First-principles data

CaCu(SeO₃)₂ (C2/c), at a temperature of 300 K | r2SCAN | frequency below which heat is carried in 100 nm grains (50%) 68 cm-1 | frequency below which heat is carried in 100 nm grains (90%) 205 cm-1
C₈H₄CuN₄NiS₄ (P4₂/mmc), at a temperature of 300 K | r2SCAN+rVV10 | frequency below which heat is carried in 100 nm grains (50%) 62 cm-1 | frequency below which heat is carried in 100 nm grains (90%) 216 cm-1
AgBiO₂ (P2₁/m), at a temperature of 300 K | r2SCAN+rVV10 | frequency below which heat is carried in 100 nm grains (50%) 48 cm-1 | frequency below which heat is carried in 100 nm grains (90%) 252 cm-1
TiO2-II (Pbcn), at 600 K | r2SCAN | frequency below which heat is carried in 100 nm grains (50%) 127 cm-1 | frequency below which heat is carried in 100 nm grains (90%) 380 cm-1
Ta₄Rh₅Sb₅ (I-4), at a temperature of 300 K | r2SCAN | frequency below which heat is carried in 100 nm grains (50%) 65 cm-1 | frequency below which heat is carried in 100 nm grains (90%) 154 cm-1
BaTiIrO₆ (P312), at a temperature of 600 K | r2SCAN | frequency below which heat is carried in 100 nm grains (50%) 51 cm-1 | frequency below which heat is carried in 100 nm grains (90%) 153 cm-1
Ca₆GeO₈ (Fm-3m), at a temperature of 300 K | r2SCAN | frequency below which heat is carried in 100 nm grains (50%) 104 cm-1 | frequency below which heat is carried in 100 nm grains (90%) 272 cm-1
Nd₂O₂Se (P-3m1), at a temperature of 600 K | r2SCAN | frequency below which heat is carried in 100 nm grains (50%) 85 cm-1 | frequency below which heat is carried in 100 nm grains (90%) 138 cm-1
ordered Mg₀.₂Zn₀.₈S (P3m1), at a temperature of 600 K | r2SCAN | frequency below which heat is carried in 100 nm grains (50%) 66 cm-1 | frequency below which heat is carried in 100 nm grains (90%) 139 cm-1
Mg₂ScNbO₆ (R3), at a temperature of 300 K | r2SCAN | frequency below which heat is carried in 100 nm grains (50%) 109 cm-1 | frequency below which heat is carried in 100 nm grains (90%) 263 cm-1
alpha-MnMoO4-type CrVO₄, at a temperature of 300 K | r2SCAN+U | frequency below which heat is carried in 100 nm grains (50%) 94 cm-1 | frequency below which heat is carried in 100 nm grains (90%) 288 cm-1
K₂SbB₃O₈ (P2₁/c), at a temperature of 600 K | r2SCAN | frequency below which heat is carried in 100 nm grains (50%) 62 cm-1 | frequency below which heat is carried in 100 nm grains (90%) 429 cm-1
ZnMnSe2 (P3m1), at 300 K | r2SCAN | frequency below which heat is carried in 100 nm grains (50%) 59 cm-1 | frequency below which heat is carried in 100 nm grains (90%) 113 cm-1
Mo9Se11 (P63/m), at 600 K | r2SCAN | frequency below which heat is carried in 100 nm grains (50%) 29 cm-1 | frequency below which heat is carried in 100 nm grains (90%) 58 cm-1
ZnCoO₃ (C2/c), at a temperature of 300 K | r2SCAN+U | frequency below which heat is carried in 100 nm grains (50%) 73 cm-1 | frequency below which heat is carried in 100 nm grains (90%) 212 cm-1
ZnCoGeO₄ (P4₁22), at a temperature of 600 K | r2SCAN+U | frequency below which heat is carried in 100 nm grains (50%) 79 cm-1 | frequency below which heat is carried in 100 nm grains (90%) 192 cm-1
MgS₂O₇ (P-1), at a temperature of 300 K | r2SCAN | frequency below which heat is carried in 100 nm grains (50%) 72 cm-1
Ca₈N₄S (F-43m), at a temperature of 600 K | r2SCAN | frequency below which heat is carried in 100 nm grains (50%) 58 cm-1 | frequency below which heat is carried in 100 nm grains (90%) 179 cm-1
ekanite (Ca₂ThSi₈O₂₀), at a temperature of 300 K | r2SCAN | frequency below which heat is carried in 100 nm grains (90%) 625 cm-1
AgCuFeF₆ (C2/c), at a temperature of 300 K | r2SCAN+U | frequency below which heat is carried in 100 nm grains (50%) 47 cm-1 | frequency below which heat is carried in 100 nm grains (90%) 195 cm-1
Sr2MnGaO5 (Ima2), at 600 K | r2SCAN+U | frequency below which heat is carried in 100 nm grains (50%) 71 cm-1 | frequency below which heat is carried in 100 nm grains (90%) 374 cm-1
CaGeF₆ (R-3), at a temperature of 300 K | r2SCAN | frequency below which heat is carried in 100 nm grains (50%) 47 cm-1 | frequency below which heat is carried in 100 nm grains (90%) 348 cm-1
K₆MgO₄ (P6₃mc), at a temperature of 300 K | r2SCAN | frequency below which heat is carried in 100 nm grains (50%) 48 cm-1 | frequency below which heat is carried in 100 nm grains (90%) 161 cm-1
Ba₂CuO₂F₂ (I4/mmm), at a temperature of 300 K | r2SCAN | frequency below which heat is carried in 100 nm grains (50%) 89 cm-1 | frequency below which heat is carried in 100 nm grains (90%) 299 cm-1
CaHI (P4/nmm), at a temperature of 300 K | r2SCAN+rVV10 | frequency below which heat is carried in 100 nm grains (50%) 52 cm-1 | frequency below which heat is carried in 100 nm grains (90%) 147 cm-1
BiNiIO₆ (P-31c), at a temperature of 600 K | r2SCAN | frequency below which heat is carried in 100 nm grains (50%) 66 cm-1 | frequency below which heat is carried in 100 nm grains (90%) 406 cm-1
CaSO₃ (P2₁/c), at a temperature of 300 K | r2SCAN | frequency below which heat is carried in 100 nm grains (50%) 85 cm-1 | frequency below which heat is carried in 100 nm grains (90%) 194 cm-1
LuY₁₅O₂₄ (C2), at a temperature of 300 K | r2SCAN | frequency below which heat is carried in 100 nm grains (50%) 74 cm-1 | frequency below which heat is carried in 100 nm grains (90%) 183 cm-1
Gd₃CuSnS₇ (P6₃), at a temperature of 600 K | r2SCAN | frequency below which heat is carried in 100 nm grains (50%) 34 cm-1 | frequency below which heat is carried in 100 nm grains (90%) 89 cm-1
BaPt(PO₄)₂ (C2/m), at a temperature of 300 K | r2SCAN | frequency below which heat is carried in 100 nm grains (50%) 86 cm-1 | frequency below which heat is carried in 100 nm grains (90%) 306 cm-1
KYbSiS₄ (P2₁), at a temperature of 300 K | r2SCAN | frequency below which heat is carried in 100 nm grains (50%) 35 cm-1 | frequency below which heat is carried in 100 nm grains (90%) 75 cm-1
Rb₂CaP₂O₆ (R-3m), at a temperature of 300 K | r2SCAN | frequency below which heat is carried in 100 nm grains (50%) 89 cm-1 | frequency below which heat is carried in 100 nm grains (90%) 301 cm-1